1. GeO2 (I-42d): DD-RSH-CAM with spin-orbit coupling calculated smallest vertical gap relative to the band gap E_g, both from DD-RSH-CAM 0.20 eV